Calculated properties

BEEF-vdW gives Cr$_5$Ge$_3$ (space group I4/mcm, no. 140) a unit cell volume (Z = 4) of 428.8 Å³.
PBE gives BBe$_3$Ir$_4$ (space group Cmmm, no. 65) a cell volume V (Z = 2) of 171.8 Å³.